tetragonal zircon VBiO$_4$
functional: r2SCAN+rVV10
pressure coefficient of the mean refractive index: 5.36 10⁻³ per GPa
highest photoelastic stress coefficient: 42.33 per TPa
maximum acousto-optic figure of merit M$_2$ for longitudinal waves: 9.03 10⁻¹⁵ s³/kg
maximum n⁷p²/(ρv) for Brillouin scattering: 448 10⁻⁹ m² s/kg